First-principles data

orthorhombic palladium diselenide, electrons in the conduction band
functional: HSE06 + spin-orbit coupling
absolute Seebeck coefficient S(T = 300 K) at doping level N = 1e+18 cm⁻³: -487 μV/K
absolute Seebeck coefficient S(T = 300 K) at doping level N = 1e+19 cm⁻³: -291 μV/K
absolute Seebeck coefficient S(T = 300 K) at doping level N = 1e+20 cm⁻³: -119 μV/K
absolute Seebeck coefficient S(T = 300 K) at doping level N = 1e+21 cm⁻³: -28 μV/K

Cu$_2$CdSiTe$_2$S$_2$ (Fmm2, orthorhombic), electrons in the conduction band
functional: HSE06 + spin-orbit coupling
absolute Seebeck coefficient S(T = 300 K) at doping level N = 1e+18 cm⁻³: -317 μV/K
absolute Seebeck coefficient S(T = 300 K) at doping level N = 1e+19 cm⁻³: -157 μV/K
absolute Seebeck coefficient S(T = 300 K) at doping level N = 1e+20 cm⁻³: -60 μV/K

CuAlZrS$_4$ (Imma, orthorhombic), electrons in the conduction band
functional: r²SCAN + spin-orbit coupling
remark: The undoped crystal's own electrons and holes change the coefficient by 10 μV/K or more up to 10¹⁸ per cm³ at 300 K, up to 10¹⁹ at 600 K and up to 10¹⁹ at 900 K, and the second set's often at heavier doping and lower temperature too. Those values hang on the gap, and on giving electrons and holes the same relaxation time. r2SCAN usually makes a gap too narrow. HSE06 gives these bands a gap of 0.86 eV
absolute Seebeck coefficient S(T = 300 K) at doping level N = 1e+18 cm⁻³: -299 μV/K
absolute Seebeck coefficient S(T = 300 K) at doping level N = 1e+19 cm⁻³: -139 μV/K
absolute Seebeck coefficient S(T = 300 K) at doping level N = 1e+20 cm⁻³: -49 μV/K

Cs$_4$PbCl$_6$ (R-3c, rhombohedral), hole carriers
functional: HSE06 + spin-orbit coupling
remark: The holes are so heavy that they may hop rather than move in bands, which the calculation assumes
absolute Seebeck coefficient S(T = 300 K) at doping level N = 1e+18 cm⁻³: 743 μV/K
absolute Seebeck coefficient S(T = 300 K) at doping level N = 1e+19 cm⁻³: 544 μV/K
absolute Seebeck coefficient S(T = 300 K) at doping level N = 1e+20 cm⁻³: 345 μV/K
absolute Seebeck coefficient S(T = 300 K) at doping level N = 1e+21 cm⁻³: 141 μV/K

stannous sulfate (P-1, triclinic), hole carriers
functional: HSE06 + spin-orbit coupling
absolute Seebeck coefficient S(T = 300 K) at doping level N = 1e+18 cm⁻³: 505 μV/K
absolute Seebeck coefficient S(T = 300 K) at doping level N = 1e+19 cm⁻³: 309 μV/K
absolute Seebeck coefficient S(T = 300 K) at doping level N = 1e+20 cm⁻³: 131 μV/K
absolute Seebeck coefficient S(T = 300 K) at doping level N = 1e+21 cm⁻³: 33 μV/K

C$_{12}$H$_8$O$_{14}$Sr$_2$ (P-1, triclinic), electrons in the conduction band
functional: HSE06 + spin-orbit coupling
remark: The electrons are so heavy that they may hop rather than move in bands, which the calculation assumes
absolute Seebeck coefficient S(T = 300 K) at doping level N = 1e+18 cm⁻³: -714 μV/K
absolute Seebeck coefficient S(T = 300 K) at doping level N = 1e+19 cm⁻³: -515 μV/K
absolute Seebeck coefficient S(T = 300 K) at doping level N = 1e+20 cm⁻³: -316 μV/K
absolute Seebeck coefficient S(T = 300 K) at doping level N = 1e+21 cm⁻³: -110 μV/K

silver gallium oxide (Pna2$_1$, orthorhombic), hole carriers
functional: r²SCAN + spin-orbit coupling
remark: The undoped crystal's own electrons and holes change the coefficient by 10 μV/K or more up to 10¹⁹ per cm³ at 600 K and up to 10²⁰ at 900 K, and the second set's often at heavier doping and lower temperature too. Those values, of which some even have their sign reversed, hang on the gap, and on giving electrons and holes the same relaxation time. r2SCAN usually makes a gap too narrow. HSE06 gives these bands a gap of 1.78 eV; The holes are so heavy that they may hop rather than move in bands, which the calculation assumes
absolute Seebeck coefficient S(T = 300 K) at doping level N = 1e+18 cm⁻³: 781 μV/K
absolute Seebeck coefficient S(T = 300 K) at doping level N = 1e+19 cm⁻³: 583 μV/K
absolute Seebeck coefficient S(T = 300 K) at doping level N = 1e+20 cm⁻³: 385 μV/K
absolute Seebeck coefficient S(T = 300 K) at doping level N = 1e+21 cm⁻³: 188 μV/K

Rb3MgH5 (I4/mcm), holes
functional: HSE06 + spin-orbit coupling
absolute Seebeck coefficient S(T = 300 K) at doping level N = 1e+18 cm⁻³: 522 μV/K
absolute Seebeck coefficient S(T = 300 K) at doping level N = 1e+19 cm⁻³: 326 μV/K
absolute Seebeck coefficient S(T = 300 K) at doping level N = 1e+20 cm⁻³: 147 μV/K
absolute Seebeck coefficient S(T = 300 K) at doping level N = 1e+21 cm⁻³: 44 μV/K